Computed values

At the r2SCAN+rVV10 level, rhombohedral YZrI6 [R32, No. 155] shows a conventional cell volume (hexagonal axes, Z = 6) of 1934 Å³ and a volume per atom of 40.29 Å³.
According to r2SCAN+U+rVV10, CsMn3Br6 [I4/mmm] has a conventional cell volume (40 atoms) of 1309 Å³.
According to r2SCAN meta-GGA, tetragonal Ta4CrSi3 [I4/mcm, No. 140] has a conventional cell volume of 483.2 Å³ and a number of formula units Z of 4.
At the rigid-ion Morse (force field) level, tetragonal TiO2 (titanium(IV) oxide) [I4_1/amd, No. 141] shows a conventional cell volume (12 atoms) of 279.3 Å³.
At the HSE06 hybrid DFT level, MoCo3Si4 [R3] shows a conventional cell volume (hexagonal axes, Z = 3) of 280.1 Å³ and a volume per atom of 11.67 Å³.
At the r2SCAN+rVV10 level, SnReS2Se2 [C2/m] shows a conventional cell volume (12 atoms) of 279.0 Å³.
According to r2SCAN meta-GGA, monoclinic LaCr3Sn [P2_1/m, No. 11] has a conventional cell volume (Z = 4) of 421.6 Å³ and a volume per atom of 21.08 Å³.
According to RPBE+U, half-Heusler LuPtBi [F-43m] has a conventional cell volume (Z = 4) of 304.0 Å³ and a volume per atom of 25.33 Å³.
According to DFT-LDA, tetragonal YCo2Ge2 [I4/mmm, No. 139] has a conventional cell volume (10 atoms) of 149.6 Å³.
At the r2SCAN+rVV10+SOC level, rhombohedral PbSnS2 [R-3m, No. 166] shows a conventional cell volume (hexagonal axes) of 600.6 Å³ and a number of formula units Z of 6.
At the r2SCAN+rVV10 level, triclinic TeO (tellurium(II) oxide) [P1, No. 1] shows a conventional cell volume (Z = 24) of 1022 Å³.
At the MACE-MPA-0 (machine-learned potential) level, SrCa7Ni4 [P1] shows a conventional cell volume of 358.6 Å³, a number of formula units Z of 1 and a volume per atom of 29.88 Å³.
At the DFT-LDA level, cubic LiHfRhSn [F-43m, No. 216] shows a conventional cell volume of 252.0 Å³, a number of atoms in the cell of 16 and a volume per atom of 15.75 Å³.
According to r2SCAN+rVV10, rhombohedral SrCdInSb2 [R-3m, No. 166] has a conventional cell volume (hexagonal axes, Z = 6) of 957.9 Å³ and a volume per atom of 31.93 Å³.
According to r2SCAN+rVV10, C4H4N2S2 [P21/c] has a conventional cell volume (48 atoms) of 578.9 Å³.
According to r2SCAN+U, rhombohedral FeNb3(PO4)6 [R3, No. 146] has a conventional cell volume (hexagonal axes) of 1440 Å³ and a number of formula units Z of 3.
According to r2SCAN+U, monoclinic Sr2Ti6O13 [C2/m, No. 12] has a conventional cell volume (Z = 2) of 520.4 Å³ and a volume per atom of 12.39 Å³.
At the r2SCAN+U level, triclinic Mn2GaCrO6 [P1, No. 1] shows a conventional cell volume of 99.90 Å³ and a number of formula units Z of 1.
At the PET-MAD-S 1.6 (machine-learned potential) level, tetragonal Nb4Ru4CN3 [I4mm, No. 107] shows a conventional cell volume of 289.2 Å³ and a number of formula units Z of 2.
At the r2SCAN meta-GGA level, orthorhombic NiSi2 (nickel disilicide) [Pnnm, No. 58] shows a conventional cell volume (6 atoms) of 80.68 Å³.
At the r2SCAN meta-GGA level, orthorhombic KCaPdF6 [Imma, No. 74] shows a conventional cell volume (Z = 4) of 562.0 Å³.
At the SevenNet-l3i5+D3(BJ) (machine-learned potential) level, rhombohedral CB4Cl6O [R3m, No. 160] shows a conventional cell volume (hexagonal axes, Z = 3) of 810.9 Å³ and a volume per atom of 22.53 Å³.
At the MACE-MPA-0+D3(BJ) (machine-learned potential) level, AgAuGa2Se4 [P2/m] shows a conventional cell volume (8 atoms) of 228.5 Å³ and a volume per atom of 28.56 Å³.
At the HSE06 hybrid DFT level, chalcopyrite AgInS2 [I-42d] shows a conventional cell volume of 397.1 Å³ and a number of formula units Z of 4.
According to r2SCAN+rVV10, monoclinic Pb3HfO8 [P2, No. 3] has a conventional cell volume (12 atoms) of 157.7 Å³.
According to HSE06 hybrid DFT, wurtzite cadmium monoxide [P6_3mc, No. 186] has a conventional cell volume (4 atoms) of 65.24 Å³.
At the r2SCAN meta-GGA level, MgZn3Mo4O16 [C2] shows a conventional cell volume of 524.0 Å³, a number of formula units Z of 2 and a volume per atom of 10.92 Å³.
At the HSE06 hybrid DFT level, orthorhombic Na2CaSiS4 [P2_12_12, No. 18] shows a conventional cell volume of 350.7 Å³ and a number of atoms in the cell of 16.
According to r2SCAN meta-GGA, monoclinic Ta2Mo5 [C2/m, No. 12] has a conventional cell volume (14 atoms) of 227.1 Å³.
At the GGA-PBEsol level, orthorhombic Sr2IrSnN2 [Pmmm, No. 47] shows a conventional cell volume (Z = 1) of 114.7 Å³ and a volume per atom of 19.12 Å³.
At the DFT-LDA level, rhombohedral NaBiF4 (sodium bismuth tetrafluoride) [R-3m, No. 166] shows a conventional cell volume (hexagonal axes) of 253.0 Å³, a number of formula units Z of 3 and a volume per atom of 14.06 Å³.
At the r2SCAN meta-GGA level, tetragonal Ca3MgRh4N4 [I4/mmm, No. 139] shows a conventional cell volume (24 atoms) of 362.8 Å³.